Calculated properties

According to PBEsol, ScGa2Al3N6 (C2/m, no. 12) has a unit-cell volume (24 atoms) of 219.9 Å³.
According to PET-OMat-S (machine-learned potential), In4S4TeSe (P1) has a unit cell volume (10 atoms) of 252.9 Å³ and a volume per atom of 25.29 Å³.
According to r2SCAN+rVV10, Rb2PtCl4 (rubidium tetrachloroplatinate) (P4/mmm, no. 123) has a cell volume V (7 atoms) of 217.8 Å³ and a volume per atom of 31.12 Å³.
According to vdW-DF3-opt1, CaPtAl3 (I4mm, no. 107) has a cell volume V (10 atoms) of 195.9 Å³.